Calculated properties

Q: What does DFT (HSE06) give for SnMn2MgO6 [R3, rhombohedral] (start: HSE06)?
A: The HSE06 band gap before the G0W0 quasiparticle correction is 1.30 eV.

Q: What does DFT (HSE06) give for MoInMgO4 [Imma, orthorhombic] (start: HSE06)?
A: The HSE06 band gap before the G0W0 quasiparticle correction is 1.50 eV.